Simulation summary

Within PET-OMAD-S (machine-learned potential), ScCuZnAl (F-43m, cubic) is found to have a modulus of rigidity (Hill average) of 44.05 GPa, an E_Hill of 114.7 GPa, a c11 of 128.9 GPa, a c12 of 80.63 GPa, a c44 of 65.90 GPa and a νH of 0.302.

Within optB86b-vdW, ZrTa2W3 (P4/mmm, tetragonal) (same cell size and shape as ZrTa2Nb3) is found to have an electronic DOS in a window of about ±0.2 eV centered on the Fermi energy of 1.091 states/eV per atom.

Sr2LaNbN4 (Pmn2_1, orthorhombic) was studied in DFT (r2SCAN), where its magnitude of the La quadrupole coupling constant equals 32.7 MHz, its highest zero-field quadrupole resonance frequency of the La nuclei equals 6.39 MHz, its electric field gradient Vzz at Nb equals 8.87 ×10²¹ V/m², its asymmetry parameter of the electric field gradient at Nb equals 0.33, its magnitude of the Nb quadrupole coupling constant equals 68.6 MHz and its highest zero-field quadrupole resonance frequency of the Nb nuclei equals 11.3 MHz.

Within DFT-PBEsol, tetragonal Mo5Si3 is found to have an electronic DOS in a window of about ±0.4 eV centered on the Fermi energy of 0.645 states/eV per atom.

Rb2BaOsO4 (I-4, tetragonal) was studied in DFT (r2SCAN), where its magnetic moment at the Os site equals 0.80 μ_B and its magnetic moment at the O site equals 0.14 μ_B.

MnCr2Se4 (C2/m) (at 600 K) was studied in DFT (r2SCAN), where its κL,a equals 1.4 W/m-K, its κL along b equals 2.9 W/m-K and its lattice thermal conductivity along the c axis equals 2.1 W/m-K.

Within DFT (r2SCAN), Y6RhGa2 (P-62m, hexagonal) is found to have a compression modulus of 65 GPa.

Within r2SCAN with spin–orbit coupling, hole-type charge carriers in Na2SnO3 (C2/c, monoclinic) (remark: The holes are so heavy that they may hop rather than move in bands, which the calculation assumes) is found to have a Seebeck coefficient at 900 K and a carrier concentration of 1e+18 cm⁻³ of 973 μV/K, a Seebeck coefficient at 900 K and a carrier concentration of 1e+19 cm⁻³ of 775 μV/K, a Seebeck coefficient at 900 K and a carrier concentration of 1e+20 cm⁻³ of 576 μV/K and a Seebeck coefficient at 900 K and a carrier concentration of 1e+21 cm⁻³ of 378 μV/K.

Within r2SCAN shifted to the HSE06 gap, SrTm2O4 (Pnma, orthorhombic) is found to have a na(589 nm) of 1.91, a b-axis refractive index at 589 nm of 1.94 and a refractive index at 589 nm for light polarized along c of 1.93.

Fe(110) on ZrO2(100) (polar orthorhombic hafnia structure) was studied in r2SCAN+rVV10, where its vertical distance across the interface equals 1.45 Å.

Ti2Mn2Rh2GaAl (P-4m2) was studied in DFT (r2SCAN), where its electric field gradient Vzz at Ga equals -1.23 ×10²¹ V/m², its asymmetry parameter of the electric field gradient at Ga equals 0.65, its magnitude of the Ga quadrupole coupling constant equals 5.09 MHz, its highest zero-field quadrupole resonance frequency of the Ga nuclei equals 2.72 MHz, its electric field gradient Vzz at Al equals -0.46 ×10²¹ V/m² and its asymmetry parameter of the electric field gradient at Al equals 0.26.

Cu4AuZn4 (I4/mmm, tetragonal) was studied in DFT (r2SCAN), where its wavelength of the dip in reflectivity equals 540 nm and its dip reflectivity R_dip equals 56 %.